First-principles data

formula & symmetry & method & distance to the next valence band [eV] \\
\hline
F2 Fr1 H1 & #140 & r2SCAN meta-GGA & 0.06 \\
K1 S8 Sb5 & #7 & r2SCAN+rVV10 & 0.00 \\
B3 Ba5 Cl1 O9 & #20 & r2SCAN meta-GGA & 0.00 \\
erniggliite (Tl2SnAs2S6) & - & r2SCAN+rVV10 & 0.00 \\